orthorhombic RbEuMnO3 (rubidium europium manganese oxide) (space group No. 63) was studied in r2SCAN+U, where its cell volume V (Z = 4) equals 444.0 Å³ and its volume per atom equals 18.50 Å³. Within Stillinger-Weber (force field), tetragonal CdZn4S5 (cadmium zinc sulfide) (space group No. 119) is found to have a cell volume V of 414.3 Å³, a number of atoms in the cell of 20 and a volume per atom of 20.72 Å³. Within SCAN, cubic intermetallic ScZrMo4 (space group No. 216) is found to have a cell volume V of 432.5 Å³ and a number of atoms in the cell of 24. Within BLYP, alpha-BeH2 (space group Ibam) is found to have a cell volume V of 317.2 Å³, a number of formula units Z of 12 and a volume per atom of 8.810 Å³. orthorhombic Sc2Nb3Si4 (scandium niobium silicide) (space group No. 62) was studied in r2SCAN meta-GGA, where its cell volume V (36 atoms) equals 605.2 Å³. Within r2SCAN meta-GGA, tetragonal Mo4ZrN4 (molybdenum zirconium nitride) (space group No. 87) is found to have a cell volume V of 200.3 Å³, a number of atoms in the cell of 18 and a volume per atom of 11.13 Å³. Within r2SCAN meta-GGA, Zn4O(PO4)2 (space group P21) is found to have a cell volume V (Z = 4) of 664.2 Å³ and a volume per atom of 11.07 Å³. Within r2SCAN meta-GGA, orthorhombic KInOS (space group No. 24) is found to have a cell volume V of 372.6 Å³, a number of atoms in the cell of 16 and a volume per atom of 23.29 Å³. Within DFT (PBEsol), orthorhombic intermetallic Fe5Pb (space group No. 65) is found to have a cell volume V of 156.6 Å³, a number of atoms in the cell of 12 and a volume per atom of 13.05 Å³. Within r2SCAN+rVV10, triclinic CH5PO3N2 (space group No. 2) is found to have a cell volume V (24 atoms) of 207.4 Å³. Within r2SCAN meta-GGA, cubic manganese metal (Mn) (space group No. 229) is found to have a cell volume V (2 atoms) of 21.58 Å³ and a volume per atom of 10.79 Å³. Within r2SCAN meta-GGA, tetragonal Y2AlO4 (yttrium aluminum oxide) (space group No. 139) is found to have a cell volume V of 158.2 Å³ and a number of formula units Z of 2. rhombohedral Ba2AgO2F (space group No. 166) was studied in r2SCAN meta-GGA, where its cell volume V (hexagonal axes) equals 406.3 Å³, its number of atoms in the cell equals 18 and its volume per atom equals 22.57 Å³. Within r2SCAN+rVV10, rhombohedral KPtSi2 (potassium platinum silicide) (space group No. 166) is found to have a cell volume V (hexagonal axes) of 268.0 Å³, a number of atoms in the cell of 12 and a volume per atom of 22.33 Å³. Within DFT (PBEsol), tetragonal CaFe2P2 (calcium iron phosphide) (space group No. 139) is found to have a cell volume V of 138.7 Å³ and a number of atoms in the cell of 10. CoSe (space group P63/mmc) was studied in BLYP, where its cell volume V (Z = 2) equals 62.98 Å³ and its volume per atom equals 15.74 Å³.